Formula  Symmetry  Method  Result  measured
Zr3NiRh2  Cmmm  r2SCAN  convex hull distance ΔE_hull 95 meV per atom; cohesive energy 6.07 eV atom⁻¹; density of states at the Fermi energy 0.97 per eV per atom; unenhanced Sommerfeld coefficient γ 13.74 mJ/(mol K²); D_calc 8.65 g cm⁻³  -
211 MAX phase Nb2AlC  -  r2SCAN  constant-pressure heat capacity at 300 K 82.4 J/(mol K); heat capacity per unit mass at 300 K 0.367 J/(g K); electronic contribution to the heat capacity 1.2 J/(mol K)  heat capacity = 86 J/(mol K) (ceramic, 298 K)
orthorhombic intermetallic Ti3Ru4Sn  Pmmm  r2SCAN  convex hull distance ΔE_hull 46 meV per atom; cohesive energy 6.01 eV atom⁻¹; density of states at the Fermi energy 0.13 per eV per atom; unenhanced Sommerfeld coefficient γ 2.40 mJ/(mol K²); D_calc 9.28 g cm⁻³; ΔHf (incl. SOC) -0.695 eV atom⁻¹  -
AgTeF6  Fm-3m  r2SCAN  convex hull distance ΔE_hull 94 meV per atom; cohesive energy 3.17 eV atom⁻¹; density of states at the Fermi energy 0.18 per eV per atom; unenhanced Sommerfeld coefficient γ 3.36 mJ/(mol K²); D_calc 3.65 g cm⁻³; ΔHf (incl. SOC) -1.855 eV atom⁻¹  -